Simulation summary

## tetragonal Ca4UO5 (I4/m, No. 87)
r²SCAN+U results
unit cell volume: 286.8 Å³
number of atoms in the cell: 20

## orthorhombic PdNi2CoIn2 (Cmmm, No. 65)
r2SCAN results
unit cell volume: 204.7 Å³
number of atoms in the cell: 12
volume per atom: 17.06 Å³

## hexagonal Gd2Ru3Os (P63/mmc, No. 194)
r2SCAN results
unit-cell volume: 215.2 Å³
number of formula units Z: 2
volume per atom: 17.93 Å³

## Sr2Ni (P-1)
PET-OMat-S (machine-learned potential) results
unit cell volume (6 atoms): 215.5 Å³

## hexagonal KBa2Al3Si3 (P-62m, No. 189)
r2SCAN results
volume of the unit cell: 251.2 Å³
number of formula units Z: 1

## CeRuAsO (P4/nmm)
r2SCAN results
volume of the unit cell: 137.4 Å³
number of atoms in the cell: 8

## trigonal TiHfAu (P-3m1, No. 164)
vdW-DF-cx results
unit cell volume: 106.2 Å³
number of formula units Z: 2

## CsCl-type AgF
r2SCAN results
unit cell volume (2 atoms): 26.44 Å³